Simulation summary

Formula	Space group	Theory	Result
orthorhombic intermetallic Sr3Mg6In5	Immm	DFT-r2SCAN	resistivity times mean free path along worst axis 43.6 ×10⁻¹⁶ Ω m²
tetragonal intermetallic LaNiIn3	I4mm	DFT-r2SCAN	resistivity times mean free path along worst axis 15.4 ×10⁻¹⁶ Ω m²
hexagonal intermetallic Gd3Mg3HgGa2	P-62m	DFT-r2SCAN	resistivity times mean free path along worst axis 114 ×10⁻¹⁶ Ω m²
CoNi5Zn6	Cmmm	DFT-r2SCAN	resistivity times mean free path along worst axis 22.0 ×10⁻¹⁶ Ω m²
tetragonal intermetallic Ti3Pt2Ga	P4/mmm	DFT-r2SCAN	resistivity times mean free path along worst axis 27.3 ×10⁻¹⁶ Ω m²
monoclinic Ba2Au6GeSb	C2/m	DFT-r2SCAN	resistivity times mean free path along worst axis 33.4 ×10⁻¹⁶ Ω m²
Ce2Zn3Ge6	Cmcm	DFT-r2SCAN	resistivity times mean free path along worst axis 105 ×10⁻¹⁶ Ω m²; spin polarisation of current -8 %
tetragonal intermetallic La2CuAl7	P4mm	DFT-r2SCAN	resistivity times mean free path along worst axis 37.2 ×10⁻¹⁶ Ω m²
hexagonal intermetallic NbMoCo6	P-6m2	DFT-r2SCAN	resistivity times mean free path along worst axis 22.3 ×10⁻¹⁶ Ω m²; spin polarisation of current -55 %
monoclinic iridium palladium germanide (Ir3PdGe4)	Pm	DFT-r2SCAN	resistivity times mean free path along worst axis 52.1 ×10⁻¹⁶ Ω m²
Pd6Pt2Bi	C2/m	DFT-r2SCAN	resistivity times mean free path along worst axis 14.7 ×10⁻¹⁶ Ω m²
La6Au5Ge	Immm	DFT-r2SCAN	resistivity times mean free path along worst axis 23.8 ×10⁻¹⁶ Ω m²